Computed values

r²SCAN with HSE06 band edges run on clinopyroxene MgGeO₃, neodymium substituting for magnesium, 4e site, x = 0, y = 0.73, z = 0.25, in the growth limit that most favours the defect (remark: further charges may be stable) finished: formation energy at the VBM for charge state +1 = -1.39 eV
r²SCAN+rVV10 with HSE06 band edges run on monoclinic SnHgAg₂Te₂S₂ [C2], antimony substituting for tin, growth conditions giving the lowest defect formation energy finished: formation energy at the VBM for charge state +1 = 0.04 eV
r²SCAN with HSE06 band edges run on triclinic Ca₂Mg(PO₄)₂·2H₂O [P-1], interstitial oxygen, growth conditions giving the lowest defect formation energy finished: formation energy at the VBM for charge state +1 = 2.01 eV, formation energy at the VBM for charge state 0 = 2.90 eV, formation energy at the VBM for charge state -1 = 6.62 eV, formation energy at the VBM for charge state -2 = 9.81 eV
r²SCAN with HSE06 band edges run on Bi2(SeO3)2(SeO4) [C2/c], Se vacancy, site 8f at 0.13 0.43 0.47, in equilibrium with the phases into which the crystal would decompose (remark: further charges may be stable) finished: formation energy at the VBM for charge state +2 = 0.75 eV, formation energy at the VBM for charge state +1 = 1.14 eV, formation energy at the VBM for charge state -1 = 5.13 eV, formation energy at the VBM for charge state -2 = 7.04 eV
r²SCAN+rVV10 with HSE06 band edges run on C9H5N3 [P21/c], O on N's site, site 4e at 0.27 0.08 0.11, in equilibrium with the phases into which the crystal would decompose (remark: further charges may be stable) finished: formation energy at the VBM for charge state +1 = 0.42 eV, formation energy at the VBM for charge state 0 = 1.66 eV, formation energy at the VBM for charge state -1 = 5.52 eV
r²SCAN with HSE06 band edges run on brookite TiO₂, sulfur substituting for oxygen, 8c site (0.18, 0.51, 0.35), most favorable growth conditions for this defect (remark: further charges may be stable) finished: formation energy at the VBM for charge state +4 = -7.20 eV, formation energy at the VBM for charge state +2 = -2.15 eV
r²SCAN with HSE06 band edges run on cubic MgLi₂Si [P-43m], interstitial lithium, growth conditions giving the lowest defect formation energy finished: formation energy at the VBM for charge state +1 = 1.58 eV, formation energy at the VBM for charge state 0 = 2.06 eV
r²SCAN with HSE06 band edges run on monoclinic Ta₂Ca₄O₉ [P2₁/c], nitrogen substituting for oxygen, 4e site, x = 0.48, y = 0.21, z = 0.22, in the growth limit that most favours the defect (remark: further charges may be stable) finished: formation energy at the VBM for charge state +3 = -3.33 eV, formation energy at the VBM for charge state +2 = -2.12 eV, formation energy at the VBM for charge state 0 = 2.04 eV, formation energy at the VBM for charge state -1 = 4.26 eV
r²SCAN+rVV10 with HSE06 band edges run on monoclinic Hg₂P₂Se₆ [C2/c], bromine substituting for selenium, Wyckoff position 8f (0.21, 0.11, 0.16), at the chemical potential limit most favorable to the defect finished: formation energy at the VBM for charge state +1 = 0.01 eV, formation energy at the VBM for charge state 0 = 1.38 eV, formation energy at the VBM for charge state -1 = 2.34 eV
r²SCAN+rVV10 with HSE06 band edges run on tetragonal Al₂CuAgTe₄ [I-42m], cobalt substituting for copper, growth conditions giving the lowest defect formation energy (remark: further charges may be stable) finished: formation energy at the VBM for charge state +1 = 0.12 eV, formation energy at the VBM for charge state 0 = 0.65 eV, formation energy at the VBM for charge state -1 = 2.61 eV
r²SCAN with HSE06 band edges run on scheelite-type SrMoO4 [I41/a], Li on Sr's site, in the growth that favours it most finished: formation energy at the VBM for charge state +1 = 1.60 eV, formation energy at the VBM for charge state 0 = 2.46 eV, formation energy at the VBM for charge state -1 = 3.55 eV
r²SCAN with HSE06 band edges run on MgAgSb [I-4c2], Al on Mg's site, in the growth that favours it most (remark: further charges may be stable) finished: formation energy at the VBM for charge state +1 = 0.81 eV, formation energy at the VBM for charge state 0 = 1.10 eV